Calculated properties

- antifluorite Li2S, under uniaxial strain of -2% in the [111] direction: DFT-PBEsol wavenumber of the lowest-lying optical phonon at the Brillouin zone centre (negative if imaginary) 337.3 cm⁻¹, average κ_L at 300 K 13.96 W/(m K), phonon thermal conductivity perpendicular to the c-axis at 300 K 13.67 W/(m K), κ_L,c(300 K) 14.53 W/(m K), direction-averaged lattice contribution to the thermal conductivity at 300 K with every element isotopically pure 14.55 W/(m K)
- Sr2MnSbO6 (#87), double counting: following, kelvin: 600: PBEsol+DMFT at 600 K proportion of states on the magnetic ions at that gap's poorer edge 62 %
- AgMo3 (#123): PET-OMat-S (machine-learned potential) wavenumber of the lowest-lying optical phonon at the Brillouin zone centre (negative if imaginary) 130.4 cm⁻¹
- SrNbO2N (#46): DFT-HSE06 volume per atom 13.0 Å³ per atom
- KNa2Sb (#225): r2SCAN+rVV10 density 3.05 g/cm3, E_coh per atom 2.08 eV/atom
- Ni2CuBe (#225): DFT-r2SCAN E_form -0.12 eV/atom
- RbLi3SiO4 (#3): DFT-r2SCAN total magnetic moment per atom 0.00 μB/atom
- NbSTe (#160): DFT (LDA) (remark: doubtful: it includes the strain energy of another functional's geometry) E_form -0.79 eV/atom